tetragonal AgHfGe (space group I4/mmm)
functional: DFT (r2SCAN)
free-carrier plasma frequency: 4.06 eV
Fermi velocity vF (rms): 7.04 ×10⁵ m/s
product of electrical resistivity ρ and carrier mean free path λ: 21.4 ×10⁻¹⁶ Ω m²
plasma frequency along the direction where it is lowest: 3.45 eV
ħω_p (max): 4.34 eV
ρ × λ (best axis): 18.9 ×10⁻¹⁶ Ω m²

orthorhombic Rh2MgBa2 (space group Immm)
functional: DFT (r2SCAN)
density of electronic states at εF: 0.34 per eV per atom

orthorhombic RhLa2 (space group Cmcm)
functional: DFT (r2SCAN)
spectral position of the reflectivity minimum: 400 nm
reflectance R(λ_dip): 48 %

tetragonal ZnAgHf4 (space group P4/mmm)
functional: DFT (r2SCAN)
density of states at the Fermi level with spin-orbit coupling: 0.52 per eV per atom

USb2O6 (space group C2/m)
functional: r2SCAN + SOC
remark: The undoped crystal's own electrons and holes change the coefficient by 10 μV/K or more up to 10¹⁸ per cm³ at 900 K, and the second set's often at heavier doping and lower temperature too. Those values hang on the gap, and on giving electrons and holes the same relaxation time. r2SCAN usually makes a gap too narrow. HSE06 gives these bands a gap of 2.43 eV
Seebeck coefficient S (undoped, DOS scattering, 900 K): 658 uV/K

RuIrF6 (space group P312)
functional: DFT (r2SCAN)
energy above the convex hull: 34 meV atom⁻¹
atomization energy per atom: 4.02 eV/atom
volumetric mass density: 7.15 g/cm3
formation energy E_f calculated with spin–orbit coupling (SOC): -1.700 eV/atom

rhombohedral V2NbC2 (space group R-3m)
functional: DFT (r2SCAN)
superconducting pairing gap: 0.073 meV
London magnetic penetration depth: 49 nm
coherence length in the superconducting state: 910 nm
electronic specific heat coefficient γ including electron-phonon enhancement: 8.2 mJ/(K² mol of formula units)
density of states at the Fermi level for both spins: 0.50 per eV per atom
plasma energy ħω_p: 4.8 eV

FeTi2O2(PO4)2 (space group P21/c)
functional: r2SCAN+U
Curie point Tc: 0.42 K
MFA critical temperature Tc: 0.85 K
paramagnetic Curie temperature θp: 0.85 K
magnon bandwidth: 0.27 meV
quadratic spin-wave dispersion coefficient: 0.23 meV Å²
Aex: 0.00 pJ/m

monoclinic SnPaI6 (space group C2/m)
functional: r2SCAN+rVV10 shifted to the HSE06 gap
n(0): 2.16
optical permittivity ε_opt: 4.64
real refractive index (589 nm): 2.25
long-wavelength birefringence: 0.117
birefringence at a wavelength of 589 nm: 0.149
Abbe coefficient: 17

InLaO3 (space group Ia-3), random alloy
functional: hybrid DFT (HSE06)
remark: The cell didn't keep the structure that is given, since its atoms moved up to 0.9 Å from their sites, so its values are those of a distorted form
calculated band gap: 3.44 eV

RbLiBaCl4 (space group P21/m)
functional: r2SCAN+rVV10
Bader volume averaged over Rb sites: 26.4 Å³
Bader volume averaged over Li sites: 3.4 Å³
Bader volume averaged over Ba sites: 27.2 Å³
Bader volume averaged over Cl sites: 33.6 Å³

trigonal IrYLaO6 (space group P-31c)
functional: hybrid DFT (HSE06)
optical permittivity ε_opt: 5.21
n: 2.28
linear birefringence: 0.148
sub-gap reflectivity R: 0.153
electronic contribution to the polarizability: 18.5 Å³ per formula unit